DFT results

## monoclinic Ga2Te5 (C2/m)
BEEF-vdW results
unit cell volume: 490.6 Å³
number of formula units Z: 2

## monoclinic Al2Ga2NP3 (Cm)
DFT-r2SCAN results
unit cell volume (16 atoms): 279.9 Å³

## tetragonal NiTaTi2 (P4/mmm)
rev-vdW-DF2 results
unit cell volume: 61.48 Å³
number of formula units Z: 1
volume per atom: 15.37 Å³

## orthorhombic O5RuW (Pmma)
DFT-r2SCAN results
unit cell volume (14 atoms): 181.3 Å³